First-principles data

calcium molybdenum boride CaMoB<sub>3</sub> in P2<sub>1</sub>/m, #11 | r2SCAN meta-GGA | total spin moment 0.00 μB per formula unit